First-principles data

compound; space group; functional; result
GaAl2N3; Cm, #8; HSE06; "cell volume 257.0 Å³; number of formula units Z 4"
LiBiF6; R-3, #148; r²SCAN+rVV10; cell volume (hexagonal axes, 24 atoms) 301.7 Å³
PtAl; P4/mmm, #123; PBEsol; "cell volume 28.68 Å³; number of atoms in the cell 2"
Ti2NbZn; I4/mmm; r²SCAN+rVV10; cell volume (8 atoms) 130.0 Å³
C2H7FeO8P; P21/c; r²SCAN+U+rVV10; "cell volume 638.4 Å³; number of formula units Z 4"
Hf4GaGe; I422, #97; r2SCAN; cell volume (12 atoms) 231.8 Å³
Pb2ZrHfO6; P4/mmm; SevenNet-l3i5 (machine-learned potential); "cell volume 146.3 Å³; number of formula units Z 1"
Ga4Al2PSb5; R3; PBEsol; cell volume (hexagonal axes, 36 atoms) 979.0 Å³
PtSi; Pm-3m, #221; PBE; cell volume (2 atoms) 29.15 Å³
RhTiVO6; P21; r2SCAN; "cell volume 189.2 Å³; number of formula units Z 2; volume per atom 10.51 Å³"
Zr3TiTe8; R-3m, #166; r²SCAN+D3(BJ); "cell volume (hexagonal axes) 1116 Å³; number of atoms in the cell 36"
Ti; Pm-3n, #223; SevenNet-l3i5 (machine-learned potential); cell volume (8 atoms) 140.5 Å³
NiRu8; I4/mmm; PBEsol; cell volume (Z = 2) 235.4 Å³
Ag5Li; Pmmm, #47; HSE06; cell volume (6 atoms) 104.1 Å³
OsPt4InSi; P4/mmm; r2SCAN; cell volume (Z = 1) 110.2 Å³
Ga4Sc3AlP8; Fmm2, #42; PET-MAD-S 1.6 (machine-learned potential); "cell volume 1437 Å³; number of atoms in the cell 64"
CoCuAl2; Pmn21; PBEsol; cell volume (Z = 2) 98.27 Å³
Lu2CaS4; Fd-3m; PBE; cell volume (56 atoms) 1453 Å³
beta-WB; Cmcm; r2SCAN; "cell volume 82.80 Å³; number of formula units Z 4"
cubic Laves phase YAl2; -; MACE-MPA-0 (machine-learned potential); "cell volume (24 atoms) 488.9 Å³; volume per atom 20.37 Å³"
Na7Co2O6; C2/c; r²SCAN+U; cell volume (Z = 4) 850.2 Å³
BiMnO3; P21/m; r²SCAN+U; "cell volume 272.6 Å³; number of formula units Z 4"
BeMg3S4; Cm; PBEsol; "cell volume 323.7 Å³; number of atoms in the cell 16"
TiVO4; Pmn21; PBEsol; "cell volume 193.1 Å³; number of atoms in the cell 12"